Simulation summary

rubidium europium oxide RbEuO₂ in R3̄m, 300 K by DFT-r2SCAN => median group speed of heat-carrying modes in the direction of best heat conduction 1.8 km/s, median τ_ph (heat carriers, highest-κ direction) 7.6 ps
nickel rhodium silicide Ni₂RhSi₆ in Immm by DFT-r2SCAN => magnetic moment 0.0 μB/atom
Mg₈Au₂Ga intermetallic in Immm by DFT-r2SCAN => electric field gradient V_zz at Ga -3.16 ×10²¹ V/m², (V_xx − V_yy)/V_zz at the Ga site 0.31, magnitude of the Ga quadrupole coupling constant 13.1 MHz, highest-frequency Ga NQR line 6.63 MHz
V4GaSn in P4/mmm by DFT-r2SCAN => E_form -0.2 eV per atom